Calculated properties

When hexagonal TaReMoP$_{3}$ (space group P$\bar{6}$, hexagonal) is calculated with PBE, the unit cell volume is 88.78 Å³ and the number of formula units Z is 1. We ran r2SCAN on Ba3RuNb4O14F (space group P4bm) and found that its cell volume V is 639.9 Å³ and its number of formula units Z is 2. We ran PET-OMat-S (machine-learned potential) on orthorhombic Mn$_{2}$Fe$_{4}$CoNi$_{5}$ (space group Pmm2, orthorhombic) and found that its conventional cell volume is 133.0 Å³ and its number of atoms in the cell is 12. We ran PBE on orthorhombic VFeCoNi (space group Pmmm, orthorhombic) (remark: doubtful) and found that its cell volume (4 atoms) is 45.05 Å³. When hexagonal Be (space group P6$_{3}$/mmc, hexagonal) is calculated with MACE-MPA-0 (machine-learned potential), the cell volume (2 atoms) is 15.52 Å³. When beta-RuP4 (space group P-1) is calculated with optB88-vdW, the volume of the unit cell is 239.6 Å³, the number of formula units Z is 3 and the volume per atom is 15.97 Å³. When monoclinic SrZnWO$_{5}$ (space group C2/c, monoclinic) is calculated with PBEsol, the unit cell volume (32 atoms) is 432.7 Å³. We ran r2SCAN on hexagonal ScMo$_{2}$B$_{6}$ (space group P6/mmm, hexagonal) and found that its cell volume (Z = 2) is 161.6 Å³. We ran r2SCAN on triclinic B$_{5}$P$_{2}$AsBi$_{2}$ (space group P1, triclinic) and found that its volume of the conventional unit cell is 150.8 Å³ and its number of formula units Z is 1. We ran MS1 on tetragonal PbCd$_{3}$Se$_{4}$ (space group I$\bar{4}$2m, tetragonal) and found that its conventional cell volume (16 atoms) is 506.9 Å³ and its volume per atom is 31.68 Å³. When ZrNbO4 (space group P-1) is calculated with r2SCAN, the unit-cell volume (24 atoms) is 273.8 Å³. We ran r2SCAN on HfZrTiGeO8 (space group P222) and found that its unit cell volume is 123.9 Å³ and its number of atoms in the cell is 12. We ran r2SCAN on orthorhombic InGaN$_{2}$ (space group Cmmm, orthorhombic) and found that its unit cell volume is 184.5 Å³, its number of formula units Z is 4 and its volume per atom is 11.53 Å³. We ran BEEF-vdW on tetragonal CrFe$_{2}$Co (space group I$\bar{4}$m2, tetragonal) (remark: doubtful) and found that its cell volume V is 91.96 Å³ and its number of formula units Z is 2. We ran PBE on orthorhombic In$_{2}$H$_{2}$Cl$_{3}$F (space group Fmmm, orthorhombic) and found that its cell volume V (32 atoms) is 723.8 Å³ and its volume per atom is 22.62 Å³. When monoclinic SnWSSe$_{3}$ (space group Pm, monoclinic) is calculated with rVV10, the volume of the unit cell is 149.0 Å³ and the number of formula units Z is 1.